Crystal  Space group  Method  Result
CuRh₃Ni₄  I4/mmm, tetragonal  r²SCAN  mean Bader effective charge Q_B of Ni 0.15 e; mean Bader effective charge Q_B of Rh -0.23 e; mean Bader effective charge Q_B of Cu 0.10 e
PuYSrO₆  P3̄1c, trigonal  r2SCAN+U  total magnetic moment per atom 0.11 Bohr magnetons per atom